At the DFT-PBEsol level, platinum magnesium cobalt oxide (Pt2MgCoO4) in P2/m, #10 shows a unit-cell volume of 84.05 Å³ and a number of atoms in the cell of 8.
According to DFT-r2SCAN, the V-Rh-Pt compound V5RhPt4 in P4/mmm, #123 has a cell volume V (10 atoms) of 138.8 Å³.
At the DFT-PBEsol level, cubic perovskite CsCdBr3 shows a cell volume of 165.3 Å³, a number of formula units Z of 1 and a volume per atom of 33.05 Å³.
According to DFT-PBEsol, the Hf-Sn compound HfSn2 in Cmcm, #63 has a cell volume (Z = 4) of 265.0 Å³.
According to r²SCAN+D3(BJ), Y3Se2SF3 in R32 has a unit cell volume (hexagonal axes, Z = 3) of 474.8 Å³.
According to MACE-MPA-0 (machine-learned potential), the Fe-Co-Pt-Ni compound Fe2CoPt2Ni in P4mm, #99 has a unit cell volume of 79.14 Å³ and a number of atoms in the cell of 6.
According to DFT-PBE, Mg2Zn2Si4P3N5 in P1, #1 has a volume of the conventional unit cell (Z = 1) of 221.7 Å³ and a volume per atom of 13.86 Å³.
At the DFT-r2SCAN level, CoCl2·2H2O in C2/m, #12 shows a cell volume V (18 atoms) of 219.8 Å³.
According to MACE-MPA-0 (machine-learned potential), CdSnGe2O7 in C2 has a cell volume V of 294.6 Å³ and a number of formula units Z of 2.
According to DFT-HSE06, potassium calcium yttrium fluoride (KCaYF6) in P-6, #174 has a cell volume (9 atoms) of 120.4 Å³.
At the r²SCAN+D3(BJ) level, ScNbSe2Te2 in P-6m2, #187 shows a cell volume V (Z = 1) of 155.2 Å³ and a volume per atom of 25.87 Å³.
At the vdW-DF-C09 level, the La-Zn-Ga-Al compound La2ZnGa3Al4 in P-4m2, #115 shows a unit cell volume (10 atoms) of 200.6 Å³.
At the PET-OMat-S+D3(BJ) (machine-learned potential) level, the Ta-Mn-Co-Al compound TaMnCoAl in F-43m, #216 shows a volume of the conventional unit cell of 203.3 Å³ and a number of formula units Z of 4.
At the HISS+SOC level, Li2Au2SnPbO4 in C2, #5 shows a conventional cell volume of 316.1 Å³ and a number of formula units Z of 2.
At the BEEF-vdW level, Ni3Tl2SeS in R3m, #160 shows a unit cell volume (hexagonal axes, Z = 3) of 402.3 Å³.
At the DFT-r2SCAN level, Zr5Sn3P in P63/mcm shows a unit cell volume (18 atoms) of 381.2 Å³.
According to PET-OMAD-S+D3(BJ) (machine-learned potential), Zn2SeS in P-4m2, #115 has a unit cell volume of 80.49 Å³ and a number of atoms in the cell of 4.
At the DFT-PBE level, titanium tantalum oxide (Ti3TaO8) in P2/m, #10 shows a cell volume V of 133.5 Å³, a number of formula units Z of 1 and a volume per atom of 11.13 Å³.
At the DFT-r2SCAN level, SrCaRu2Ge2 in P4mm shows a unit cell volume (6 atoms) of 131.6 Å³ and a volume per atom of 21.94 Å³.
According to HSEsol, zinc tin tantalum nitride (Zn15SnTa8N24) in P1, #1 has a cell volume V (Z = 1) of 604.8 Å³.
According to DFT-PBEsol, the Pd-Li-In compound PdLiIn2 in Fm-3m, #225 has a unit cell volume of 276.4 Å³ and a number of atoms in the cell of 16.
At the DFT-r2SCAN level, potassium nickel phosphide (K2NiP2) in Cmcm, #63 shows a unit cell volume of 488.0 Å³ and a number of formula units Z of 4.
According to HSE06+D3, Heusler Mn2VAl in Fm-3m has a unit cell volume of 228.2 Å³, a number of formula units Z of 4 and a volume per atom of 14.26 Å³.
At the r²SCAN+rVV10 level, potassium silver arsenide (K3Ag3As2) in R-3m, #166 shows a cell volume V (hexagonal axes, 24 atoms) of 644.9 Å³.
According to DFT-r2SCAN, Fe2Se3 in R-3c has a volume of the conventional unit cell (hexagonal axes, 30 atoms) of 485.2 Å³.
According to DFT-r2SCAN, wurtzite InAs has a conventional cell volume (4 atoms) of 114.0 Å³.
According to r²SCAN+U, LiSr7Cu24O32 in Cmm2 has a volume of the unit cell (128 atoms) of 1682 Å³.
According to r²SCAN+D3(BJ), HfZr2Se5S in Cm, #8 has a cell volume (Z = 2) of 450.3 Å³.
At the rVV10 level, alpha-WCl6 shows a unit cell volume (hexagonal axes, Z = 3) of 528.5 Å³.
At the r²SCAN+rVV10 level, Ba6SbS4 in Cmcm, #63 shows a cell volume (Z = 4) of 1588 Å³.
According to DFT-PBEsol, wurtzite CdTe in P63mc has a unit cell volume of 136.9 Å³, a number of atoms in the cell of 4 and a volume per atom of 34.23 Å³.
According to PET-OMat-S (machine-learned potential), MgZnNI in R3m, #160 has a cell volume (hexagonal axes) of 209.9 Å³ and a number of atoms in the cell of 12.